Calculations on Al4SiO8 [C2/m, No. 12] ((001) in-plane biaxial strain of -3.6%) with hybrid DFT (HSE06) yield a longest distance from Si to its first shell of neighbours of 1.814 Å and a strain normal to the (001) plane of 2.423 %.